DFT results

Formula & Space group & System & Functional & Remark & Result \\
\hline
Au$_5$Ba$_2$Cs & No. 63 & - & r2SCAN & - & heat of formation -0.68 eV per atom \\
layered cesium antimony iodide & - & - & revPBE+D3 & - & calculated minimum direct energy gap 1.47 eV \\
Au$_3$Pd$_3$Mo$_2$ & No. 47 & 1:1 superlattice & PBEsol & - & electronic DOS in a window of about ±0.4 eV centered on the Fermi energy 1.083 states/eV per atom \\
RbInTe2 & I4/mcm & - & M05-2X & - & calculated bandgap 4.29 eV \\
C(111) (Fd$\bar{3}$m) covered by RuAl$_2$(111) (Fddd) & - & - & r2SCAN+rVV10 with HSE06 band edges & - & E$_v$(RuAl$_2$) - E$_v$(C) 1.35 eV; E$_c$(RuAl$_2$) - E$_c$(C) -3.36 eV \\
BiLa$_8$P$_6$S & No. 225 & (100) slab & PBEsol & - & surface energy γ 0.64 J m-2 \\
Li$_2$NaI$_2$Br & No. 36 & - & r2SCAN+rVV10 shifted to the HSE06 gap & - & E$_{onset}$ (direct absorption, α = 1/μm) 5.22 eV; calculated offset of the absorption onset above the band gap 0.06 eV; E$_{onset}$ (direct absorption, α = 10/μm) 6.02 eV; direct absorption coefficient at 589 nm 0.00 per μm; ideal solar cell efficiency for a 0.5 μm thick absorber with direct absorption only 0.0 % \\
Zn$_2$Pt$_3$La & No. 191 & - & r2SCAN & - & Drude plasma energy ħΩ_p 4.89 eV; rms electron group velocity at E$_F$ 6.56 ×10⁵ m/s; interconnect figure of merit ρλ 14.6 ×10⁻¹⁶ Ω m²; plasma frequency along the direction where it is lowest 3.66 eV; largest principal value of ω$_p$ 6.69 eV; figure of merit ρλ along the optimal transport axis 8.92 ×10⁻¹⁶ Ω m² \\
Ga$_2$ZnBaGe & No. 44 & - & r2SCAN & - & absolute value of the nuclear quadrupole coupling constant of zinc 8.09 MHz; highest NQR transition frequency for Zn 2.30 MHz; principal component of the electric field gradient at the germanium site -5.06 ×10²¹ V/m²; Ge quadrupolar asymmetry parameter η$_Q$ 0.13; absolute value of the nuclear quadrupole coupling constant of germanium 24.0 MHz; highest NQR transition frequency for Ge 3.99 MHz \\
Pnma Co2Si(001) on R-3 MgPdF6(01-12) & - & - & r2SCAN+rVV10 & this method failed a lab check: work of separation & work of separation (WoS) 2.88 J m-2 \\
BaSiO3 & R-3m & Ba vacancy, site 6c at 0 0 0.21, in the growth that favours it most & r2SCAN with HSE06 band edges & - & E$_f$(q = +1, E$_F$ = E$_{VBM}$) 3.18 eV; E$_f$(q = -1, E$_F$ = E$_{VBM}$) 4.10 eV; E$_f$(q = -2, E$_F$ = E$_{VBM}$) 5.36 eV \\
La2Ag2O2TeSe & P4mm & at 300 K & r2SCAN & - & median group speed of heat-carrying modes in the direction of poorest heat conduction 2.0 km s⁻¹; median lifetime of phonons carrying heat along the worst-conducting direction 13 ps \\
LaCoAl6 & P4/mmm & - & r2SCAN & - & intrinsic resistivity at 300 K 20.5 μΩ-cm \\
Tl2SeBr6 & I4/m & (301) surface & r2SCAN & - & surface energy γ 0.09 J m-2 \\
TiScLa$_2$O$_6$ & No. 14 & - & r2SCAN+U & - & ω$_{max}$ 672 cm-1; DOS-weighted average phonon frequency ω$_{av}$ 309 cm-1; first-moment Debye temperature 592 K; largest phonon band gap 86 cm-1; ZPVE 57.4 meV per atom; c$_V$(298 K) 0.435 J/(g K) \\
Rh$_2$BaSi & No. 59 & - & r2SCAN & - & unscreened Drude plasma energy 3.22 eV; smallest principal value of unscreened ħω_p 2.03 eV; ħω of the lowest plasmon 17.10 eV; solar absorptance of an opaque sample 48 %; luminous transmittance of a 10 nm thick film 27 %; width of the hyperbolic region 0.00 eV \\